Computed values

## Mn2RaAs2 (I4/mmm)
DFT (r2SCAN) results
rigidity modulus: 31 GPa
elastic modulus (E): 77 GPa

## Ti3C2O (C2/m)
DFT (r2SCAN) results
main component V_zz of the EFG tensor at O: -0.40 ×10²¹ V/m²
electric field gradient asymmetry η at the oxygen nucleus: 0.28
magnitude of the O quadrupole coupling constant: 0.246 MHz
maximum oxygen nuclear quadrupole resonance (NQR) frequency: 0.073 MHz